N₃W₄ (space group I4/mmm, no. 139) by SevenNet-0 (machine-learned potential) → volume of the conventional unit cell (14 atoms) 158.0 Å³
LiLuF4 (space group I41/a) by optB86b-vdW → volume of the conventional unit cell (24 atoms) 279.4 Å³, volume per atom 11.64 Å³
Al₆CuNiPt₂ (space group Cm, no. 8) by GGA-PBEsol → volume of the conventional unit cell 300.8 Å³, number of formula units Z 2, volume per atom 15.04 Å³
As₂In₅N₃ (space group I4/mmm, no. 139) by SevenNet-l3i5 (machine-learned potential) → volume of the conventional unit cell (Z = 2) 356.8 Å³
N3S4Cl (space group Cmcm) by r²SCAN → volume of the conventional unit cell (32 atoms) 678.7 Å³
BrCsI₂Pb perovskite (space group P4/mmm, no. 123) by GGA-PBEsol → volume of the conventional unit cell 230.4 Å³, number of formula units Z 1
H₂O₂Zn (space group P-3m1, no. 164) by r2SCAN+rVV10 → volume of the conventional unit cell (Z = 1) 39.50 Å³
BaSr2Pd2Cd2 (space group C2/c) by GGA-PBEsol (remark: doubtful: it relaxed to a cell whose proportions differ from the given one's by over 8%) → volume of the conventional unit cell 806.9 Å³, number of formula units Z 4, volume per atom 28.82 Å³